We ran r2SCAN meta-GGA on La2Pd4AlSi3 [P-4m2] and found that its unscreened plasma energy of free electrons is 4.20 eV, its least unscreened plasma energy over polarisations is 2.61 eV, its lowest plasmon is 14.32 eV, its plasmonic quality −ε1/ε2 at 633 nm is 0.14, its sunlight absorbed by an opaque piece is 40 % and its daylight through a 10 nm film is 35 %.
When Sr2Ca2In2N [I4_1/amd] is calculated with r2SCAN meta-GGA, the unscreened plasma energy of free electrons is 2.44 eV, the least unscreened plasma energy over polarisations is 0.49 eV, the lowest plasmon is 10.50 eV, the plasmonic quality −ε1/ε2 at 633 nm is 0.04, the sunlight absorbed by an opaque piece is 54 % and the daylight through a 10 nm film is 30 %.
We ran r2SCAN meta-GGA on Pt2AuZn3 [P4/mmm] and found that its unscreened plasma energy of free electrons is 7.11 eV, its least unscreened plasma energy over polarisations is 6.48 eV, its plasmonic quality −ε1/ε2 at 633 nm is 1.2, its sunlight absorbed by an opaque piece is 29 %, its daylight through a 10 nm film is 41 % and its width of hyperbolic range is 0.00 eV.
When Ti4InC2 [R-3m] is calculated with r2SCAN meta-GGA, the unscreened plasma energy of free electrons is 3.48 eV, the least unscreened plasma energy over polarisations is 2.25 eV, the lowest plasmon is 15.77 eV, the sunlight absorbed by an opaque piece is 48 %, the daylight through a 10 nm film is 28 % and the width of hyperbolic range is 0.00 eV.
We ran r2SCAN meta-GGA on Mo2Rh3Ir3 [Pm] and found that its unscreened plasma energy of free electrons is 4.99 eV, its least unscreened plasma energy over polarisations is 4.80 eV, its sunlight absorbed by an opaque piece is 34 %, its daylight through a 10 nm film is 8 %, its width of hyperbolic range is 0.00 eV and its mean interband ε2 from 800 to 2500 nm is 52.
We ran r2SCAN meta-GGA on ScTiZn2 [Fm-3m] and found that its unscreened plasma energy of free electrons is 3.18 eV, its lowest plasmon is 14.15 eV, its plasmonic quality −ε1/ε2 at 633 nm is 0.09, its sunlight absorbed by an opaque piece is 48 %, its daylight through a 10 nm film is 33 % and its mean interband ε2 from 800 to 2500 nm is 23.
When UNiGa5 [P4/mmm] is calculated with r2SCAN meta-GGA, the unscreened plasma energy of free electrons is 3.73 eV, the least unscreened plasma energy over polarisations is 2.26 eV, the lowest plasmon is 14.81 eV, the sunlight absorbed by an opaque piece is 41 %, the daylight through a 10 nm film is 17 % and the width of hyperbolic range is 0.00 eV.
We ran r2SCAN meta-GGA on Y4Ru2In5 [P2/m] and found that its unscreened plasma energy of free electrons is 3.83 eV, its least unscreened plasma energy over polarisations is 2.92 eV, its lowest plasmon is 12.88 eV, its plasmonic quality −ε1/ε2 at 633 nm is 0.47, its sunlight absorbed by an opaque piece is 35 % and its daylight through a 10 nm film is 32 %.